DFT results

1. Nb2Mn2Al (space group C2/m): DFT-r2SCAN total spin moment 0.00 μB/formula unit
2. wolframite-type NiMoO4: DFT-r2SCAN magnetic moment 0.00 μB/formula unit
3. Cu3RuO5 (space group P2/m): DFT-r2SCAN total spin moment 0.02 μB/formula unit
4. Zr3TiO8 (space group I-42m): r2SCAN+rVV10 magnetic moment 0.00 μB per formula unit
5. Sr3NiO4 (space group Pm-3m): DFT-r2SCAN net magnetic moment per formula unit 0.00 μB
6. Cu2Fe3S10 (space group P1): DFT-r2SCAN (remark: the magnetic order is undecided) magnetic moment 1.00 μB per formula unit
7. MgBe2(PO4)2 (space group P-3): PBE0 net moment per formula unit 0.00 μB
8. CuTcO4 (space group P3121): r2SCANh magnetic moment per formula unit 0.00 μB
9. LiEuIrH6 (space group F-43m): DFT-r2SCAN net moment 7.00 μB/formula unit
10. Fe4SbAs (space group Imma): PBEsol+SOC (remark: another spin order may be lower) total spin moment 8.14 μB per formula unit
11. FeCo4Al (space group C2/m): DFT-r2SCAN total spin moment per formula unit 9.7 μB
12. Cs12CaHg11Sb12Se36 (space group Cm): DFT-HSE06 magnetic moment per formula unit 0.00 μB
13. VNbO4 (space group F222): DFT-PBE (remark: another spin order may be lower) magnetic moment 1.85 μB per formula unit
14. Ir3Si2 (space group P-3m1): DFT (LDA) net moment 0.00 μB per formula unit
15. Sr3Ir (space group Cmcm): optB86b-vdW total magnetic moment 0.00 μB/formula unit
16. Ag2MgSnTe4 (space group I-4): r2SCAN+rVV10 total spin moment 0.00 μB per formula unit
17. PrZrN2 (space group R-3m): DFT-r2SCAN (remark: 4f moments left out) net moment 0.00 μB/formula unit
18. EuAgSi2 (space group I41/amd): PBE+U total magnetic moment per formula unit 0.00 μB
19. Li4RuCo3O8 (space group R-3m): DFT-r2SCAN (remark: another spin order may be lower) magnetic moment per formula unit 12.98 μB
20. β′-Ni2TiAl: DFT-r2SCAN total spin moment 0.00 μB/formula unit
21. ZrTiVS6 (space group P3m1): rVV10 (remark: another spin order may be lower) total spin moment 1.02 μB per formula unit
22. IrPSe (space group P213): r2SCAN+rVV10 net magnetic moment per formula unit 0.00 μB
23. FeC3 (space group Immm): DFT-r2SCAN (remark: the magnetic order is undecided) magnetic moment 2.67 μB/formula unit
24. CuScO3 (space group R3c): DFT-r2SCAN magnetic moment per formula unit 0.00 μB